First-principles data

When interstitial Zn in ZnSe<sub>2</sub>O<sub>5</sub> (Pbcn, #60) is calculated with r2SCAN with HSE06 band edges (remark: further charges may be stable), the zero phonon line (electron capture at charge +2) is 2.27 eV and the classical barrier to nonradiative capture (electron capture at charge +2) is 0.08 eV.
When a F dopant on an O site in tetragonal PbTiO<sub>3</sub> (site 1b at 0.5 0.5 0.84) is calculated with r2SCAN with HSE06 band edges (remark: further charges may be stable), the zero phonon line (hole capture at charge 0) is 2.54 eV, the relaxation energy (hole capture at charge 0) is 0.78 eV, the mean phonon energy (hole capture at charge 0) is 82 meV, the lower bound on the Huang Rhys factor (hole capture at charge 0) is 9.5, the classical barrier to nonradiative capture (hole capture at charge 0) is 1.00 eV and the emission peak if radiative (hole capture at charge 0) is 1.76 eV.
When a Ti dopant on an Al site in theta-Al<sub>2</sub>O<sub>3</sub> (site 4i at 0.34 0 0.18) is calculated with HSE06, the zero phonon line (electron capture at charge +1) is 3.32 eV, the relaxation energy (electron capture at charge +1) is 1.27 eV, the mean phonon energy (electron capture at charge +1) is 95 meV, the lower bound on the Huang Rhys factor (electron capture at charge +1) is 13.3, the classical barrier to nonradiative capture (electron capture at charge +1) is 0.84 eV and the emission peak if radiative (electron capture at charge +1) is 2.06 eV.
When a Si dopant on a N site in β-SrNH is calculated with r2SCAN with HSE06 band edges (remark: further charges may be stable), the zero phonon line (hole capture at charge -1) is 1.62 eV, the relaxation energy (hole capture at charge -1) is 0.63 eV, the mean phonon energy (hole capture at charge -1) is 48 meV and the emission peak if radiative (hole capture at charge -1) is 0.99 eV.
When interstitial N in L-Mg<sub>2</sub>NF is calculated with r2SCAN with HSE06 band edges, the zero phonon line (hole capture at charge 0) is 1.98 eV, the relaxation energy (hole capture at charge 0) is 1.07 eV, the mean phonon energy (hole capture at charge 0) is 86 meV, the lower bound on the Huang Rhys factor (hole capture at charge 0) is 12.4, the classical barrier to nonradiative capture (hole capture at charge 0) is 0.19 eV and the emission peak if radiative (hole capture at charge 0) is 0.91 eV.
When interstitial As in As<sub>2</sub>SO<sub>6</sub> (P2<sub>1</sub>2<sub>1</sub>2, #18) is calculated with r2SCAN+rVV10 with HSE06 band edges (remark: further charges may be stable), the zero phonon line (electron capture at charge +1) is 2.97 eV, the relaxation energy (electron capture at charge +1) is 1.95 eV, the mean phonon energy (electron capture at charge +1) is 35 meV, the lower bound on the Huang Rhys factor (electron capture at charge +1) is 55.4, the classical barrier to nonradiative capture (electron capture at charge +1) is 0.13 eV and the emission peak if radiative (electron capture at charge +1) is 1.02 eV.
When a Ba antisite on the Sc site in Ba<sub>3</sub>Sc<sub>4</sub>O<sub>9</sub> (R-3m, #166) (site 6c at 0 0 0.16) is calculated with r2SCAN with HSE06 band edges (remark: further charges may be stable), the zero phonon line (electron capture at charge 0) is 3.58 eV, the relaxation energy (electron capture at charge 0) is 1.50 eV, the mean phonon energy (electron capture at charge 0) is 58 meV, the classical barrier to nonradiative capture (electron capture at charge 0) is 0.72 eV, the emission peak if radiative (electron capture at charge 0) is 2.08 eV and the emission width at 300 K (electron capture at charge 0) is 0.77 eV.
When a vacancy on the O sublattice in YNbO<sub>4</sub> (C2/m, #12) (site 4i at 0.13 0 0.97) is calculated with r2SCAN with HSE06 band edges (remark: further charges may be stable; By its imaginary polar vibration the perfect crystal would distort at 0 K, and these numbers are for the undistorted form), the zero phonon line (hole capture at charge +1) is 4.05 eV, the relaxation energy (hole capture at charge +1) is 1.61 eV, the mean phonon energy (hole capture at charge +1) is 50 meV, the lower bound on the Huang Rhys factor (hole capture at charge +1) is 32.6 and the emission peak if radiative (hole capture at charge +1) is 2.43 eV.